{"compound": "MgIBr", "space_group": "P3m1", "system": "temperature: 300, carriers: holes, doping: 19", "method": "AMSET in r2SCAN with spin-orbit coupling", "hole mobility at 300 K (AMSET) [cm² V⁻¹ s⁻¹]": 16, "S (AMSET, p = 10¹⁹ cm⁻³, T = 300 K) [μV K⁻¹]": 335}